Calculations on V2Mn2BaO8 [I41/acd, No. 142] with r2SCAN+U yield an elastic constant (C11) of 138 GPa, an elastic constant (C12) of 73.8 GPa, an elastic constant (C13) of 55.5 GPa, an elastic constant (C33) of 126 GPa, an elastic constant (C44) of 45.5 GPa and an elastic constant (C66) of 40.4 GPa.
With r2SCAN, we obtain for the 121Sb Mössbauer resonance in CuLaSrSbO6 [Pc, No. 7] an isomer shift against InSb (Sb) of 7.76 mm/s, a quadrupole coupling (Sb) of 3.62 mm/s, a field gradient Vzz (Sb) of -8.26 ×10²¹ V/m² and a field gradient's asymmetry (Sb) of 0.19.
Calculations on Sr2YCu4O8 [Cmmm] with r2SCAN yield an energy of formation of -1.91 eV per atom.
With optPBE-vdW, we obtain for Ti2BaO5 [C2, No. 5] an energy of formation of -3.37 eV per atom.
With r2SCAN+rVV10, we obtain for SnSe5 [C2/m, No. 12] a bulk over shear modulus of 1.81, a longitudinal sound speed of 3.20 km/s, a transverse sound speed of 1.80 km/s, a mean sound speed of 2.00 km/s, a Debye temperature of 203 K and a minimum lattice thermal conductivity of 0.44 W/(m K).
With r2SCAN, we obtain for Y4AuZn3 [P4/mmm] an elastic constant (C11) of 109 GPa, an elastic constant (C12) of 54.1 GPa, an elastic constant (C13) of 52.1 GPa, an elastic constant (C33) of 105 GPa, an elastic constant (C44) of 46.1 GPa and an elastic constant (C66) of 48.0 GPa.
With r2SCAN+rVV10, we obtain for C10H10N12O2Zn [P21/c, No. 14] an electrons per atom (filled shells, N 2p) of 3.4, a band centre from the valence band top (filled shells, N 2p) of -4.04 eV, an electrons per atom (filled shells, H 1s) of 0.6 and a band centre from the valence band top (filled shells, H 1s) of -6.20 eV.
Calculations on Cs2GeOSeS [C2/m] with r2SCAN+rVV10 yield an electron mass (at 8° from c) of 0.30 m_e, an electron mass (at 8° from the normal to the bc plane) of 0.52 m_e and an electron mass (along b) of 0.81 m_e.
Calculations on La2PBr2 [P-3m1] with rev-vdW-DF2 yield an energy of formation of -2.01 eV per atom.
With r2SCAN, we obtain for a 2D sheet of ThOHCl [R-3m, No. 166] (3-layer slab) a calculated band gap of 4.22 eV.
With r2SCAN, we obtain for CoLa2CaSr [P4/mmm, No. 123] a volume of 36.2 Å³ per atom.
Calculations on MnTeO3 [Pnma, No. 62] (at a temperature of 300 K) with r2SCAN+U yield a lattice thermal conductivity within one 100 nm grain (a) of 1.8 W/(m K), a lattice thermal conductivity within one 100 nm grain (b) of 2.4 W/(m K) and a lattice thermal conductivity within one 100 nm grain (c) of 1.8 W/(m K).
Calculations on a (102)-oriented surface of ZnSrO2 [Pnma, No. 62] (terminated by SrO over Sr, from the bulk band edges) with r2SCAN yield a surface ionization energy of 4.00 eV.
Calculations on the interface of KTaO3 with Ba0.5Ca0.5HfO3 grown on Ba0.5Ca0.5HfO3(001) with a dielectric-dependent hybrid+SOC (remark: this method failed a lab check: barrier for electrons) yield an electron barrier from the first layer into the second of 2.032 eV.
With r2SCAN+rVV10, we obtain for NdKTe4 [P4/nbm, No. 125] a shear modulus of 19 GPa and a Young's modulus of 47 GPa.
Calculations on TiWRh6 [P4/mmm] with r2SCAN yield a calculated band gap of 0.00 eV.
With r2SCAN, we obtain for Pd8As [I4/mmm, No. 139] a resistivity times mean free path along worst axis of 9.27 ×10⁻¹⁶ Ω m².
Calculations on C18H12Cl2N2O [P-1, No. 2] with r2SCAN+rVV10 yield a hole mass (at 4° from c) of 4.8 m_e and a hole mass (at 4° from the normal to the bc plane) of 30 m_e.
Calculations on Zr6BeCs8Br20 [Fm-3m, No. 225] with r2SCAN+rVV10 yield a mean Bader charge (Cs) of 0.85 e, a mean Bader charge (Be) of -1.40 e, a mean Bader charge (Zr) of 1.56 e and a mean Bader charge (Br) of -0.74 e.
With r2SCAN, we obtain for elpasolite ErNaRb2F6 (remark: has imaginary modes; without LO-TO splitting) a top optical phonon of 513 cm⁻¹.
With PBEsol, we obtain for CoYC2 [Amm2, No. 38] a transverse speed of sound in a polycrystal of 4.122 km/s and an elastic Debye temperature of 601.6 K.
Calculations on Mo2NbSe4Te2 [P-6m2, No. 187] (under uniaxial strain of +1.6% in the [11-20] direction) with PBEsol+DMFT yield a largest lasting moment of a d shell in the paramagnet of 0.266 μB, a largest instantaneous moment of a d shell of 1.768 μB and a mass enhancement of the quasiparticles of 1.125.
Calculations on Y3NiAlS7 [P63] (at 300 K) with r2SCAN yield a median free path (heat carriers) of 37 nm, a median speed (heat carriers) of 2.8 km/s and a median lifetime (heat carriers) of 10 ps.
With r2SCAN, we obtain for BaTi6O13 [P-1] a field gradient Vzz (Ba) of -1.80 ×10²¹ V/m², a field gradient's asymmetry (Ba) of 0.81, a quadrupole coupling size (Ba) of 10.3 MHz and a highest NQR line (Ba) of 5.67 MHz.
With r2SCAN, we obtain for AuMoTi3 [Cmcm, No. 63] a mean Bader basin volume (Ti) of 11.9 Å³, a mean Bader basin volume (Mo) of 21.0 Å³ and a mean Bader basin volume (Au) of 23.8 Å³.
Calculations on P63/mcm Zr5Ge3(0001) on R-3m KYS2(0001) with r2SCAN+rVV10 yield a shortest distance across of 2.62 Å and an interface dipole of 2.54 eV.
With r2SCAN, we obtain for a neutral Fe vacancy in FeNiAl2 [Fm-3m] a change of the net moment by a vacancy of 1.48 μB.
Calculations on LiLaPu2N4 [Cmcm] with r2SCAN yield a sizes of spin moments (with spin-orbit coupling, Pu) of 3.40 μB.
Calculations on a 2D sheet of Mo4TiS8Se2 [Cm, No. 8] (1-layer slab) with rVV10 yield a cleavage energy of 0.48 J/m².
Calculations on Ta2CSe2 [R-3m, No. 166] with r2SCAN+rVV10 yield an elastic constant (C11) of 271 GPa, an elastic constant (C12) of 54.0 GPa, an elastic constant (C13) of 19.8 GPa, an elastic constant (C33) of 57.7 GPa, an elastic constant (C44) of 10.4 GPa and an elastic constant (C14) of -4.1 GPa.
With r2SCAN+rVV10, we obtain for CrSm8Te13Cl [Cmc21, No. 36] a band centre from the Fermi level (filled shells, Te 5p) of -2.62 eV, an electrons per atom (filled shells, Cl 3p) of 5.4 and a band centre from the Fermi level (filled shells, Cl 3p) of -5.36 eV.
With r2SCAN, we obtain for Ga2In2Pd3 [Immm, No. 71] a quadrupole coupling size (Ga) of 33.0 MHz and a highest NQR line (Ga) of 18.4 MHz.